Calculated properties

1. sodium magnesium phosphide (NaMgP) (P6<sub>3</sub>/mmc): r²SCAN volume 21.1 Å³ per atom
2. antimony selenobromide (Pnma): HSE06 with spin-orbit coupling excess of the least direct gap over the band gap by HSE06 with spin-orbit coupling 0.18 eV, narrowing of HSE06's band gap by spin-orbit coupling 0.16 eV